- Ba3Bi2WO9 (P-3c1): r²SCAN energy above hull 33 meV/atom, cohesive energy 5.34 eV/atom, density 7.83 g/cm³, formation energy with spin-orbit coupling -2.330 eV/atom
- Sc$_3$FeC$_3$ (Cmcm, #63): r²SCAN field gradient Vzz (Fe) -6.10 ×10²¹ V/m², field gradient's asymmetry (Fe) 0.41
- Mg3PdCu2 (P-3m1): r²SCAN interband ε2 (3 eV) 5.5, interband ε2 (5 eV) 4.5
- BaIr3Zn2 (P6/mmm): r²SCAN interband ε2 (3 eV) 6.6, interband ε2 (5 eV) 5.2
- Th$_3$PuO$_8$ (R$\bar{3}$m, #166): r²SCAN+U nearest neighbours (Pu–O) 2.35 Å, nearest neighbours (Th–O) 2.41 Å
- P6/mmm YB2(11-20) on R-3m RbLaO2(10-14): r²SCAN+rVV10 (remark: this method failed a lab check: work of separation) work of separation 1.26 J/m²
- wurtzite BeO (P63mc), Be vacancy: PBE0 transition level above valence band (+1/0) 1.57 eV, transition level above valence band (0/-1) 2.15 eV, transition level above valence band (-1/-2) 2.77 eV
- NaBiO$_2$ (Fdd2, #43): r²SCAN+rVV10 theoretical band gap 1.94 eV
- Rb$_5$I$_4$Br (Immm, #71): r²SCAN+rVV10 shifted to the HSE06 gap refractive index at long wavelengths 1.68, electronic permittivity 2.83, refractive index at 589 nm 1.72, birefringence at long wavelengths 0.002, birefringence at 589 nm 0.002, Abbe number 29
- calcium sulfate (100) on a tin dioxide (110) substrate: r²SCAN+rVV10 work of separation 0.564 J/m², shortest distance across 2.26 Å, interface dipole -0.682 eV
- tellurium (R$\bar{3}$, #148), under 1.5 GPa: HSE theoretical smallest direct gap 1.150 eV [experimental value: Te (hexagonal, P3121) at ambient pressure: band gap 0.33 eV]
- Sn$_3$GePb$_{10}$ (R3m, #160): PET-MAD-S 1.6 (machine-learned potential) elastic constant C44 11.08 GPa, Poisson's ratio (Hill average) 0.338, longitudinal speed of sound in a polycrystal 2.607 km/s, transverse speed of sound in a polycrystal 1.291 km/s, elastic Debye temperature 127.5 K